First-principles data

r²SCAN run on wurtzite-derived Mg2PN3 finished: avg. Bader vol. (Mg) = 5.1 Å^3, avg. Bader vol. (P) = 3.5 Å^3, avg. Bader vol. (N) = 17.0 Å^3
r²SCAN run on MnGa2Si3 in C2/m finished: largest site-resolved magnetic moment = 2.69 μB, net magnetization = 0.00 T, unsigned degree of spin polarisation at EF = 0.00 %, energy of the lowest non-ferromagnetic order relative to the ferromagnetic state = -20 meV per magnetic atom
r2SCAN+U run on Fe2TiO4 in C2/c finished: average net Bader charge per Fe atom = 1.47 e, average net Bader charge per Ti atom = 2.36 e, average net Bader charge per O atom = -1.32 e
r²SCAN run on europium hydride chloride in P4/nmm finished: B/G = 1.59, longitudinal speed of sound = 3.86 km s⁻¹, shear wave velocity = 2.26 km s⁻¹, Debye sound velocity vD = 2.50 km s⁻¹, Debye temp. = 281 K, κ_min = 0.66 W m⁻¹ K⁻¹